Simulation summary

SnInCo2La10 in I4/mmm / SG4 / volume of the conventional unit cell (Z = 2) 784.5 Å³
Rh4HfCaSi4 in P4/mmm / DFT (r2SCAN) / volume of the conventional unit cell 157.5 Å³ / number of atoms in the cell 10
CsSrCl3 in P4/mbm / PBEsol+D3(BJ) / volume of the conventional unit cell 326.4 Å³ / number of formula units Z 2
LaLiSb in P-6m2 / r2SCAN+rVV10 / volume of the conventional unit cell 78.21 Å³ / number of atoms in the cell 3
Hf2O5CF2 in Amm2 / hybrid DFT (HSE06) / volume of the conventional unit cell (20 atoms) 340.4 Å³ / volume per atom 17.02 Å³
AuCrF3 in C2/m / r2SCAN+U / volume of the conventional unit cell (60 atoms) 1018 Å³ / volume per atom 16.96 Å³
PbTaO3 in Pm-3m / DFT (LDA) / volume of the conventional unit cell (Z = 1) 64.78 Å³
Cu2ZnGeS4 in Ama2 / DFT-PBEsol / volume of the conventional unit cell 586.1 Å³ / number of atoms in the cell 32
NdAlGe in I41md / DFT (LDA) / volume of the conventional unit cell (Z = 4) 252.8 Å³
lithium gallium telluride (LiGaTe2) in P-4m2 / r2SCAN+rVV10 / volume of the conventional unit cell (Z = 1) 116.4 Å³ / volume per atom 29.10 Å³
Ir3Zr2Si4 in Cmce / DFT (r2SCAN) / volume of the conventional unit cell (Z = 4) 546.1 Å³
NbTaN2 in P-6m2 / MACE-MPA-0 (machine-learned potential) / volume of the conventional unit cell 43.34 Å³ / number of formula units Z 1